DFT results

cobalt monogermanide (CoGe) (space group P6₃/mmc) by r2SCAN => ρλ along the worst axis 13.3 ×10⁻¹⁶ Ω m²
La2PtAu2 (space group C2/m) by r2SCAN => Drude plasma frequency 3.08 eV, root-mean-square Fermi velocity 4.14 ×10⁵ m/s, electrical resistivity times electron MFP 23.2 ×10⁻¹⁶ Ω m², smallest principal plasma frequency 2.56 eV, max. plasma freq. 3.63 eV, resistivity–mean free path product along the best axis 16.7 ×10⁻¹⁶ Ω m²